Simulation summary

formula; symmetry; functional; hole DOS effective mass [m0]; effective density of states in the valence band at room temperature [per cm³]; energy separation to the next valence band of the same spin [eV]
RuOBrCl; Imm2, No. 44; r2SCAN+rVV10; 4.6; 2.5e+20; 0.00